DFT results

Compound  Symmetry  Theory  Remark  Result  experimental value
Hf$_3$SiO$_8$  I-42m  the RPA on formation and cohesion (on r²SCAN's orbitals)  -  formation energy by the RPA -3.56 eV per atom; cohesive energy by the RPA 7.16 eV per atom  -
CoC  P6$_3$/mmc  the RPA on formation and cohesion (on r²SCAN's orbitals)  from ferromagnetic hcp Co  formation energy by the RPA 0.69 eV per atom  -
Cu$_2$Se  P4$_3$2$_1$2  the RPA on formation and cohesion (on r²SCAN's orbitals)  -  formation energy by the RPA -0.17 eV per atom; cohesive energy by the RPA 3.13 eV per atom  Cu2Se (phase not stated): cohesive energy = 3.34 eV per atom (heats of formation); Cu2Se (α): formation enthalpy = -59.3 kJ/mol, or -0.205 eV/atom (298.15 K, direct synthesis calorimetry)